Calculated properties

crystal, space group, method, remark, result
NiIr7N16, P1, r²SCAN, -, shear modulus 206 GPa; Young's modulus 516 GPa
Mn2MoSeTe5, Cm, r2SCAN+rVV10, doubtful, volume 26 Å³ per atom